Simulation summary

| Compound | Space group | Method | Remark | Total magnetic moment [μB per formula unit] |
|---|---|---|---|---|
| TiAgAu | I4mm, #107 | PBEsol | - | 0.36 |
| CrVO₄ | Imma, #74 | PBE | other calculations of this phase find no net moment | 3.0 |
| Pd5Sn2 | P4/mmm | r2SCAN | - | 0.00 |
| CoPt | P-3m1 | PBEsol+SOC | other calculations of this phase find no net moment | 2.08 |
| Cu4ZnCoPb2Se8 | Amm2 | optB88-vdW | another spin order may be lower | 1.37 |
| LiBaAs | P63/mmc | r2SCAN+rVV10 | - | 0.00 |
| CsTl4I5 | R-3m | r2SCAN+rVV10 | - | 0.00 |
| RbPtP | P-6m2 | r2SCAN+rVV10 | - | 0.00 |
| Zr₅B₄ | R3̄m, #166 | r2SCAN | - | 0.00 |
| Cr₈TiMo₇F₄₈ | R3̄, #148 | r2SCAN+U | - | 4.00 |
| RbLu₂F₇ | C2/c, #15 | r2SCAN | - | 0.00 |
| LuCuSn | P6₃mc, #186 | r2SCAN | - | 0.00 |
| Zr₅FeZn₄ | P4/mmm, #123 | HSE06 | - | 0.38 |
| HfReS2Se2 | P-3m1 | r2SCAN+SOC | another spin order may be lower | 1.55 |
| Nd₂MnRhO₆ | P2₁/c, #14 | r2SCAN | 4f moments left out | 0.00 |
| Cs₂InBr₅ | Pnma, #62 | r2SCAN+rVV10 | - | 0.00 |